DFT results

When CsCl-type GaRu is calculated with DFT (r2SCAN), the modulus of rigidity (G) is 103 GPa, the elastic modulus (E) is 269 GPa, the Poisson's coefficient ν is 0.30, the density is 10.5 g/cm^3, the bulk modulus of elasticity is 227 GPa and the A^U is 0.26.
When Mg5P4Sr (space group P-3m1) is calculated with r2SCAN+rVV10, the modulus of rigidity (G) is 36 GPa and the elastic modulus (E) is 91 GPa.
We ran DFT (r2SCAN) on Sn2Ta (space group Fddd) and found that its modulus of rigidity (G) is 52 GPa and its elastic modulus (E) is 136 GPa.
When C5H12Cl2N4OZn (space group P-1) is calculated with r2SCAN+rVV10, the modulus of rigidity (G) is 4.9 GPa, the elastic modulus (E) is 12.9 GPa, the Poisson's coefficient ν is 0.32, the density is 1.83 g/cm^3, the bulk modulus of elasticity is 10.3 GPa and the A^U is 6.0.
We ran DFT (r2SCAN) on MnNiRuSn (space group F-43m) and found that its modulus of rigidity (G) is 72.4 GPa, its elastic modulus (E) is 191 GPa, its Poisson's coefficient ν is 0.32, its density is 9.53 g/cm^3, its bulk modulus of elasticity is 177 GPa and its A^U is 1.0.
We ran DFT (r2SCAN) on Co3ScZn9 (space group C2/m) and found that its modulus of rigidity (G) is 48.6 GPa, its elastic modulus (E) is 127 GPa, its Poisson's coefficient ν is 0.31, its density is 7.50 g/cm^3, its bulk modulus of elasticity is 112 GPa and its A^U is 1.7.
When NdNbO4 (space group C2/c) is calculated with DFT (r2SCAN), the modulus of rigidity (G) is 49 GPa and the elastic modulus (E) is 130 GPa.
We ran DFT (r2SCAN) on CaCu2O4 (space group I41/a) and found that its modulus of rigidity (G) is 59.9 GPa, its elastic modulus (E) is 156 GPa, its Poisson's coefficient ν is 0.30, its density is 5.02 g/cm^3, its bulk modulus of elasticity is 125 GPa and its A^U is 1.3.